1. silicon(II) chloride (P2_1/m, No. 11): r2SCAN+rVV10 unit cell volume (Z = 2) 169.1 Å³
2. PdAu intermetallic (C2/m, No. 12): rVV10 unit cell volume 137.3 Å³, number of formula units Z 4, volume per atom 17.16 Å³
3. TlGaSeTe (Fmmm): MACE-MPA-0 (machine-learned potential) unit cell volume 982.5 Å³, number of formula units Z 8, volume per atom 30.70 Å³
4. Ca2AuAl7 intermetallic (P-4m2, No. 115): DFT-PBEsol unit cell volume (Z = 1) 201.7 Å³
5. ZnGeSi2P4 (I-4, No. 82): MACE-MPA-0 (machine-learned potential) (remark: doubtful: it relaxed to a cell whose proportions differ from the given one's by over 8%) unit cell volume 326.7 Å³, number of formula units Z 2
6. Cu3AsTe4 (I-42m, No. 121): DFT-PBEsol unit cell volume 413.6 Å³, number of formula units Z 2
7. barium calcium zinc nitride BaCaZnN2 (Cmcm, No. 63): DFT-r2SCAN unit cell volume 389.4 Å³, number of atoms in the cell 20
8. calcium zirconium titanium fluoride Ca6Zr5TiF36 (C2/m, No. 12): PBE0 unit cell volume (Z = 2) 1840 Å³
9. TaNb5In2 (I4/mmm): DFT-HSE06 unit cell volume 299.4 Å³, number of formula units Z 2
10. Ti3Zn6Si2Ge (C2/m, No. 12): PET-MAD-S 1.6 (machine-learned potential) unit cell volume (24 atoms) 343.1 Å³
11. Ba2FePbO6 (Fm-3m): PET-OMat-S (machine-learned potential) (remark: not the ground state) unit cell volume 588.0 Å³, number of atoms in the cell 40, volume per atom 14.70 Å³
12. AgTe3 (Im-3m): r2SCAN+rVV10 unit cell volume (Z = 2) 224.2 Å³